| Crystal | Symmetry | Case | Functional | Remark | Result |
|---|---|---|---|---|---|
| GeSe2 (germanium diselenide) | Fdd2 | v_{Se} defect | DD-RSH-CAM | From another starting structure this defect rearranged the whole cell, so a lower form exists, its energies are upper limits, and its levels may be wrong | transition level above valence band (-1/-2) 2.33 eV; transition level below conduction band (-1/-2) 0.69 eV |
| SrMg3SiN4 | I41/a | v_{Mg} defect, at (0.02, 0.41, 0.56), Wyckoff 16f | r²SCAN with HSE06 band edges | - | transition level above valence band (-1/-2) 1.23 eV; transition level below conduction band (-1/-2) 2.53 eV |
| GeSeS | P21/c | H_{i} defect | r²SCAN+rVV10 with HSE06 band edges | further charges may be stable | transition level above valence band (+1/-1) 1.75 eV; transition level below conduction band (+1/-1) 0.86 eV |
| ScIn(BO3)2 | R-3 | Be_{B} defect | r²SCAN with HSE06 band edges | further charges may be stable | transition level above valence band (0/-1) 1.46 eV; transition level below conduction band (0/-1) 4.51 eV |
| MgGeP2 (magnesium germanium phosphide) | I-42d | v_{P} defect | DD-RSH-CAM | further charges may be stable | transition level above valence band (+3/+1) 0.27 eV; transition level below conduction band (+3/+1) 1.95 eV; transition level above valence band (+1/0) 0.89 eV; transition level below conduction band (+1/0) 1.34 eV; transition level above valence band (0/-1) 1.25 eV; transition level below conduction band (0/-1) 0.98 eV |
| ordered In1.5Ga0.5O3 | R-3 | H_{i} defect | DD-RSH-CAM | - | transition level above valence band (+1/0) 4.07 eV; transition level below conduction band (+1/0) 0.02 eV |
| Sr2TbAlSe5 | Cmc21 | Mg_{Tb} defect | r²SCAN+rVV10 with HSE06 band edges | 4f levels left out | transition level above valence band (0/-1) 0.47 eV; transition level below conduction band (0/-1) 1.99 eV |
| perovskite calcium stannate | - | v_{O} defect, Wyckoff 8d, x = 0.2, y = 0.55, z = 0.7 | HSE06 | - | transition level above valence band (+2/+1) 2.98 eV; transition level below conduction band (+2/+1) 1.20 eV; transition level above valence band (+1/0) 3.03 eV; transition level below conduction band (+1/0) 1.16 eV |